Calculated properties

Calculations on rhombohedral O$_{8}$PuRb$_{3}$Y$_{3}$ (space group R$\bar{3}$m) with r2SCAN+U yield a net magnetic moment μ of 0.3 Bohr magnetons per atom. With r2SCAN, we obtain for Sc4Co3Al16 (space group P4/mmm) a net magnetic moment μ of 0.1 Bohr magnetons per atom. Calculations on tetragonal Co$_{8}$In$_{5}$Rh$_{2}$Ti$_{5}$ (space group I4/m) with r2SCAN yield a net magnetic moment μ of 0.0 Bohr magnetons per atom. With r2SCAN+U, we obtain for CeBr2Cl (space group No. 11) a net magnetic moment μ of 0.2 Bohr magnetons per atom. Calculations on monoclinic Ca$_{6}$Ga$_{2}$O (space group P2$_{1}$/c) with r2SCAN (remark: the magnetic order is undecided) yield a net magnetic moment μ of 0.2 Bohr magnetons per atom. Calculations on trigonal FeIO$_{6}$Rb (space group P312) (at 5 GPa) with r2SCAN yield a net magnetic moment μ of 0.2 Bohr magnetons per atom. Calculations on orthorhombic Cr$_{2}$O$_{6}$Pt (space group Pnnm) with r2SCAN+U yield a net magnetic moment μ of 0.4 Bohr magnetons per atom. With r2SCAN, we obtain for monoclinic OY$_{4}$ (space group C2/c) a net magnetic moment μ of 0.0 Bohr magnetons per atom. Calculations on TiW2Co (space group Imm2) with PBEsol yield a net magnetic moment μ of 0.3 Bohr magnetons per atom. With r2SCAN, we obtain for cubic BaF$_{2}$ (space group Fm$\bar{3}$m) a net magnetic moment μ of 0.0 Bohr magnetons per atom. With r2SCAN+rVV10, we obtain for triclinic Cl$_{8}$PuSn$_{2}$Tl (space group P$\bar{1}$) a net magnetic moment μ of 0.4 Bohr magnetons per atom. Calculations on CuNiCoFeO4 (space group Cm) with r2SCAN+U yield a net magnetic moment μ of 0.0 Bohr magnetons per atom. With r2SCAN+SOC, we obtain for the orthorhombic CePtZn(001) surface (space group Pnma) (4.0 Å film) a net magnetic moment μ of 0.4 Bohr magnetons per atom. Calculations on ZrNb2ReS8 (space group P3m1) (-1.6% biaxial strain in the (0001) plane) with HSE06+D3(BJ) (remark: doubtful) yield a net magnetic moment μ of 0.1 Bohr magnetons per atom. With r2SCAN, we obtain for CsRb2GaOS2 (space group P21/c) a net magnetic moment μ of 0.0 Bohr magnetons per atom. With HISS, we obtain for orthorhombic Al$_{2}$B$_{2}$Fe$_{2}$Pd (space group Cmmm) a net magnetic moment μ of 0.6 Bohr magnetons per atom.